orthorhombic SnBeN2 in Pmc2_1 by r²SCAN+rVV10 => magnetic moment 0.00 μB/atom